compound & symmetry & system & functional & remark & result & measured \\
\hline
CuLa2PtZn4 & Amm2 & - & r²SCAN & - & DOS at the Fermi level (SOC included) 0.42 per eV per atom; cohesive energy including spin-orbit coupling 3.37 eV/atom & - \\
MgSnO3 & R-3c & - & PBEsol & - & formation energy per atom -2.1 eV/atom & - \\
amorphous silicon boron oxynitride (Si0.65B0.35O1.282N0.362) & - & - & r²SCAN & a learned potential made the glass & low-frequency dielectric constant 4.44 & - \\
B3LaNiO7 & Cmme & T = 300 K & r2SCAN+U & - & frequency below which phonons contribute 50% of κ_L in 100 nm grains 161 cm⁻¹; frequency below which phonons contribute 90% of κ_L in 100 nm grains 552 cm⁻¹ & - \\
monoclinic HfO2 & P21/c & Ba on Hf's site next to Ta on Hf's site & HSE06 & - & metastable (0/1−) thermodynamic transition level above the valence band edge 1.32 eV; metastable (0/1−) thermodynamic transition level below the conduction band edge 4.37 eV & - \\
AlGa2In & R-3m & - & BLYP & - & computed band gap 0.0 eV & - \\
orthorhombic V2MoO8(010)/orthorhombic SrV2O6(101) stack, lattice match 2 & - & - & r2SCAN+rVV10 & - & work of interfacial separation 1.18 J m⁻²; minimum interfacial distance 1.97 Å; interfacial dipole 0.645 eV & - \\
AlGaIn3N5 & Imm2 & - & DD-PBE0 & - & computed lowest direct band-gap energy E_dir 1.309 eV & - \\
Ce2K2NpS6 & C2/m & - & r2SCAN+rVV10 & - & net magnetic moment μ 0.5 μB/atom & - \\
SrNiHfS3 & P21/m & - & r²SCAN & - & shear modulus 40.6 GPa; Young's modulus 104 GPa; Poisson's ratio (μ) 0.28; mass density 5.82 g cm⁻³; hydrostatic bulk modulus 75.7 GPa; universal anisotropy index A^U 0.86 & - \\
BaPd2Zn3 & Cmcm & - & r²SCAN & - & first-neighbor distance r(Pd–Zn) 2.56 Å; Zn–Zn nearest-neighbor distance 2.58 Å; first-neighbor distance r(Ba–Zn) 3.32 Å & - \\
AsGa3Sb2 & P-4m2 & - & r²SCAN & - & frequency of the lowest Γ-point optical mode (negative values denote imaginary frequencies) 44.80 cm⁻¹; mean phonon thermal conductivity κ_ph at a temperature of 300 K 20.82 W m⁻¹ K⁻¹; 300 K lattice thermal conductivity (LTC) transverse to the c axis 23.08 W m⁻¹ K⁻¹; lattice thermal conductivity in the c direction at 300 K 16.32 W m⁻¹ K⁻¹; κ_l,avg (300 K, no isotope scattering) 21.23 W m⁻¹ K⁻¹ & - \\
Co4GaNi3 & I4/mmm & constrained to the Pt4Ni3Ga lattice & PBEsol+DMFT & - & largest persistent d-electron local moment in the paramagnet 1.555 μ_B; largest equal-time local magnetic moment of any d shell 1.846 μ_B & - \\
C32H20Co2N2O8 & C2/m & - & r2SCAN+rVV10 & - & first-neighbor distance r(H–C) 1.08 Å; first-neighbor distance r(C–O) 1.26 Å; first-neighbor distance r(N–C) 1.34 Å; C–C nearest-neighbor distance 1.38 Å; first-neighbor distance r(Co–O) 1.88 Å & - \\
Gd2CuO4 (gadolinium copper oxide) & I4/mmm & - & HSE06+D3 & - & formation energy per atom -2.8 eV/atom & - \\
Bi2Ca2Eu & P-3m1 & - & r2SCAN+rVV10 & - & effective mass of conduction electrons within the a–b plane 0.46 m₀; electron m* (∥ c) 1.8 m₀ & - \\
N4WZn3 & I-42m & -3% biaxial strain parallel to (100) & HSEsol & - & computed lowest direct band-gap energy E_dir 3.343 eV & - \\
Zn3P2S8 & P-4n2 & at 300 K & r²SCAN & - & median mean free path (MFP) of heat-conducting phonons 86 nm; median phonon group velocity (heat-carrying modes) 2.7 km s⁻¹; median phonon scattering time for heat-carrying modes 26 ps & - \\
ScGa3N4 & Cm & electrons & r2SCAN + SOC & - & S at carrier concentration 1e+18 cm⁻³ and T = 300 K -300 μV K⁻¹; S at carrier concentration 1e+19 cm⁻³ and T = 300 K -126 μV K⁻¹; S at carrier concentration 1e+20 cm⁻³ and T = 300 K -33 μV K⁻¹ & - \\
CaNa2O9P2V & Pnma & - & r2SCAN+U & - & Θ_CW -0.28 K & - \\
C2Ge3Si3 & R3m & - & r²SCAN & - & mean atomic volume 16 A^3/atom & - \\
chalcopyrite copper gallium ditelluride & I-42d & +3% uniaxial strain parallel to [110] & HSE06 & - & computed lowest direct band-gap energy E_dir 1.249 eV; strain-induced change in total energy 5.227 meV/atom; σ (uniaxial, tension positive) 1.991 GPa & unstrained CuGaTe2 (chalcopyrite, I-42d): band gap = 1.23 eV \\
cubic LaRh2(110)/tetragonal CuAlSe2(110) stack & - & - & r2SCAN+rVV10 & - & minimum interfacial distance 2.40 Å; interfacial dipole -0.941 eV & - \\
CdHg3SSe2Te & Cm & - & HSE06 & - & formation energy per atom -0.4 eV/atom & - \\
AcOTl2 & P4/nmm & - & r2SCAN+rVV10 & - & mean atomic volume 26 A^3/atom & - \\
inverse spinel triiron tetraoxide & - & under uniaxial strain of +2% in the [110] direction, other dimensions fixed & HSE06 & - & computed band gap 0.0 eV & - \\
GaIn7S4Se4 & P3m1 & external pressure of 1 GPa & LDA & - & computed lowest direct band-gap energy E_dir 0.463 eV & - \\
SnSrZn & P6_3/mmc & - & r²SCAN & - & single-axis rms displacement u_rms (Sr, 0 K) 0.046 Å; single-axis rms displacement u_rms (Zn, 0 K) 0.050 Å; single-axis rms displacement u_rms (Sn, 0 K) 0.040 Å & - \\
CrS4V2 & C2/m & - & r²SCAN & - & mean atomic volume 16 A^3/atom & - \\
Cl4I2TeTl2 & I4/m & - & vdW-DF3-opt1 & - & incompressibility 19 GPa & - \\
Br6CdSnTl2 & R3 & - & r2SCAN+rVV10 & - & Sn 5s-band center vs. VBM (occupied states) -4.99 eV; n(Sn 5p) per atom summed over filled states 1.4; n(Br 4p) per atom summed over filled states 5.5; Br 4p-band center vs. VBM (occupied states) -2.32 eV & - \\
BaLa5Te8(100) surface & I-4 & Te-terminated, with 2 La beneath and, on the other side, Te-terminated, with La beneath & r2SCAN+rVV10 & - & mean surface excess energy per unit area 0.64 J m⁻²; tensile surface stress averaged over both faces and all in-plane directions 0.3 N/m & - \\